Crystal, Symmetry, Method, "Sulfur 3p band centre (filled states only, Fermi level at zero) [eV]"
Y6ZnSe2S3, "C2/m, #12", r2SCAN meta-GGA, -5.30